Ra3BiO3Br3 (space group Pnma) by r2SCAN+rVV10 -> conventional cell volume (40 atoms) 1176 Å³, volume per atom 29.39 Å³
sigma-AlTa2 (space group P42/mnm) by HSE06 -> conventional cell volume (30 atoms) 510.0 Å³
Bi3SnPt2 (space group R-3) by r2SCAN+rVV10 -> conventional cell volume (hexagonal axes, 36 atoms) 895.7 Å³, volume per atom 24.88 Å³
NaMn2CrO6 (space group C2/m) by r2SCAN+rVV10 -> conventional cell volume (Z = 2) 228.8 Å³
AlGaAsSb (space group P3m1) by LDA -> conventional cell volume 100.5 Å³, number of atoms in the cell 4, volume per atom 25.13 Å³
IrMoNb2 (space group P4/mmm) by r2SCAN -> conventional cell volume (4 atoms) 65.79 Å³, volume per atom 16.45 Å³
PdTiGe (space group Pnma) by r2SCAN -> conventional cell volume (Z = 4) 185.6 Å³
In6Mg2Sr (space group Immm) by r2SCAN -> conventional cell volume 496.6 Å³, number of formula units Z 2, volume per atom 27.59 Å³
Zn2RuLu (space group Fm-3m) by r2SCAN -> conventional cell volume (16 atoms) 257.6 Å³, volume per atom 16.10 Å³
Pb5STe4 (space group I4/mmm) by PET-MAD-S 1.6 (machine-learned potential) -> conventional cell volume (20 atoms) 670.0 Å³
AlZn2Y4Cd (space group R-3m) by HISS -> conventional cell volume (hexagonal axes) 576.8 Å³, number of formula units Z 3
Au7Pd (space group Fm-3m) by PET-OMat-S (machine-learned potential) -> conventional cell volume (32 atoms) 562.2 Å³
Y5S6 (space group C2/m) by PBEsol -> conventional cell volume 482.8 Å³, number of formula units Z 2
InNa2 (space group I4/mcm) by PBEsol+D3(BJ) -> conventional cell volume (12 atoms) 344.3 Å³
LiGaTe2 (space group P4/mmm) by PBEsol -> conventional cell volume 96.02 Å³, number of formula units Z 1, volume per atom 24.01 Å³
Sc3Ag8 (space group C2/m) by r2SCAN -> conventional cell volume 400.0 Å³, number of formula units Z 2, volume per atom 18.18 Å³
AuSrAs (space group P63/mmc) by TM -> conventional cell volume (6 atoms) 144.6 Å³, volume per atom 24.10 Å³
LaNi3 (space group R-3m) by PBEsol -> conventional cell volume (hexagonal axes, Z = 9) 526.3 Å³
Al2RhTa (space group P4/mmm) by PET-OMat-S (machine-learned potential) -> conventional cell volume (Z = 1) 61.57 Å³
Y2Cu3Zn8Al6 (space group R-3m) by PBEsol -> conventional cell volume (hexagonal axes, Z = 3) 867.0 Å³
Na3NbO4 (space group C2/m) by HSE06 -> conventional cell volume (64 atoms) 781.4 Å³, volume per atom 12.21 Å³
ZrLiSe2 (space group P-3m1) by PBEsol -> conventional cell volume (4 atoms) 77.46 Å³
HfSeS (space group F-43m) by r2SCAN -> conventional cell volume 1183 Å³, number of formula units Z 16
SrI2 (space group Pbca) by HSEsol -> conventional cell volume 975.1 Å³, number of formula units Z 8
ZrHfSe4 (space group I-4m2) by MACE-MPA-0+D3(BJ) (machine-learned potential) -> conventional cell volume 301.6 Å³, number of atoms in the cell 12, volume per atom 25.13 Å³
InSn3O (space group Pm-3m) by PBEsol -> conventional cell volume (5 atoms) 112.6 Å³
ZrHfS2Se2 (space group Cm) by r2SCAN+rVV10 -> conventional cell volume 288.1 Å³, number of formula units Z 2, volume per atom 24.01 Å³
Ga5FeLa (space group P4/mmm) by vdW-DF-cx (remark: not the ground state; doubtful) -> conventional cell volume 128.0 Å³, number of formula units Z 1, volume per atom 18.29 Å³
GaBNP (space group P3m1) by PBE -> conventional cell volume (Z = 1) 48.10 Å³
Bi4As2S3 (space group P-3m1) by PET-MAD-S 1.6+D3(BJ) (machine-learned potential) -> conventional cell volume (Z = 1) 236.4 Å³, volume per atom 26.26 Å³
NbAsP (space group Cm) by PBEsol -> conventional cell volume (12 atoms) 199.8 Å³
AlGaCdSSe3 (space group P1) by PBEsol -> conventional cell volume 171.7 Å³, number of formula units Z 1, volume per atom 24.53 Å³